{"compound": "GdYScSbO₇", "space_group": "Imma, No. 74", "system": "155Gd Mössbauer spectrum", "method": "r²SCAN", "isomer shift against a source in SmPd3 (Gd) [mm/s]": 0.59, "quadrupole coupling (Gd) [mm/s]": 6.65, "field gradient Vzz (Gd) [×10²¹ V/m²]": 15.1, "field gradient's asymmetry (Gd)": 0.99}
{"compound": "LaGdCu₂O₄", "space_group": "P3̄m1, No. 164", "system": "155Gd Mössbauer spectrum", "method": "r²SCAN", "isomer shift against a source in SmPd3 (Gd) [mm/s]": 0.58, "quadrupole coupling (Gd) [mm/s]": 12.77, "field gradient Vzz (Gd) [×10²¹ V/m²]": 29.0, "field gradient's asymmetry (Gd)": 0.00}
{"compound": "GdNiSn", "space_group": "Pnma", "system": "155Gd Mössbauer spectrum", "method": "r²SCAN", "isomer shift against a source in SmPd3 (Gd) [mm/s]": 0.43}